Crystal  Space group  System  Method  K0 [GPa]
tetragonal Ag2Pt5Mg  I4/mmm  -  r2SCAN  185
tetragonal ZnAl3Ca  I4mm  -  PBEsol  66
Ca5Y3Se8  R-3m  -  r²SCAN+rVV10  65
orthorhombic CdMgRbCsSb2  Pmm2  1 + 1 superlattice  HSE06  18
hexagonal Ga2Ni3Mg  P63/mmc  -  r2SCAN  132
monoclinic ZnLi2GeS4  Pc  -  r2SCAN  45
monoclinic LaAsO  P21/m  -  r2SCAN  46
hexagonal Li5Na  P-62m  -  LDA  14
tetragonal Ni3Co  P4/nmm  -  r2SCAN  219
orthorhombic Ir5Co4  Immm  -  r2SCAN  282
Zr3Ru2In  P4/mmm  -  r2SCAN  137
trigonal Mo4Ti4C3N5  P3m1  -  MACE-MPA-0 (machine-learned potential)  334
tetragonal RuCaSi2  P4/mmm  -  HSE06  122
orthorhombic AuPtCa2  Amm2  -  r2SCAN  62
hexagonal Au2Sr2SbAs  P-6m2  -  r²SCAN+rVV10  61
orthorhombic AlGaO2  Pna21  -  r2SCAN  55